Calculated properties

DFT (r2SCAN) run on half-Heusler yttrium palladium bismuthide in F-43m finished: yttrium phonon band centre = 142 cm^-1, palladium phonon band centre = 114 cm^-1, bismuth phonon band centre = 94 cm^-1
r²SCAN+rVV10 run on C6H8N4O2 in P21/c finished: N 2p electron count per atom (filled states) = 4.0, centroid of the occupied N 2p PDOS (E_VBM = 0) = -6.62 eV